Simulation summary

crystal	space group	method	unscreened Drude plasma energy [eV]	smallest eigenvalue of the unscreened plasma frequency tensor [eV]	lowest plasmon energy [eV]	plasmonic quality factor −ε1/ε2 at 633 nm	percentage of solar radiation absorbed by an opaque slab [%]	fraction of daylight transmitted by a 10-nm-thick film [%]
Mg2AgSn2	Cmmm	DFT-r2SCAN	7.84	6.81	12.45	3.0	13	24
MgPd2Si2	Fmmm	DFT-r2SCAN	5.22	4.47	17.52	0.32	37	23